Simulation summary

Bh CoPt was studied in LDA, where its net moment per formula unit equals 2.18 μB.